| crystal | symmetry | case | method | calculated band gap in the cell [eV] |
|---|---|---|---|---|
| Cd8Te7S | P-42m | light: sun, lifetime: 1, gap: HSE06, bands: semilocal | HSE06, with r2SCAN's spin-orbit correction | 1.27 |